La$_{4}$FeGa [P$\bar{1}$] by DFT-r2SCAN => unit cell volume 355.7 Å³, number of atoms in the cell 12
Sc2MoZn5 [I4mm] by DFT-r2SCAN => unit-cell volume 260.0 Å³, number of atoms in the cell 16